First-principles data

Task: estimate the DFT-r2SCAN result for YRuIrB2 (I-4m2, no. 119).
Answer: Bader volume averaged over Y sites 14.7 Å3, Bader volume averaged over Ru sites 16.9 Å3, Bader volume averaged over Ir sites 19.3 Å3 and Bader volume averaged over B sites 10.5 Å3

Q: What does DFT-r2SCAN give for Ho2NiAs2 (P63/mmc, no. 194)?
A: The ρλ product along the least favorable axis is 65.6 ×10⁻¹⁶ Ω m².